Computed values

Ge2PbSiN4 (space group I-4, no. 82) | PBE (remark: doubtful: it includes the strain energy of another functional's geometry) | formation energy 0.09 eV/atom
Si7Ge (space group P-43m, no. 215) | PBEsol (remark: doubtful: the gap is so narrow that the bands may be inverted) | hole mass (harmonic mean over directions) 0.209 m_e